Calculated properties

crystal, space group, functional, result
tetragonal La2O9Rb2Ta2, P4/mmm, r2SCAN, volume of the unit cell 273.0 Å³; number of formula units Z 1
triclinic InPt2, P-1, HSE06, volume of the unit cell 99.91 Å³; number of atoms in the cell 6; volume per atom 16.65 Å³
LiScNi2O4, P4/nmm, PBE+U, volume of the unit cell 173.4 Å³; number of atoms in the cell 16
Mg2STe, I-42d, HSE06, volume of the unit cell 441.2 Å³; number of atoms in the cell 16